First-principles data

Formula & Symmetry & Theory & Result \\
\hline
Hf$_{4}$NiGe$_{4}$ & No. 12 & r²SCAN & occupation n_5d per Hf atom 3.2; centroid of the occupied Hf 5d PDOS (E$_{F}$ = 0) -2.55 eV; occupation n_3d per Ni atom 8.8; centroid of the occupied Ni 3d PDOS (E$_{F}$ = 0) -2.27 eV; occupation n_4s per Ge atom 1.3; centroid of the occupied Ge 4s PDOS (E$_{F}$ = 0) -9.74 eV \\
R-3c CaCO$_{3}$ (10-14)/P3$_{1}$21 GaPO$_{4}$ (0001) interface & - & r²SCAN+rVV10 & minimum distance across the interface d$_{min}$ 1.81 Å; dipole-induced potential shift at the interface -1.49 eV \\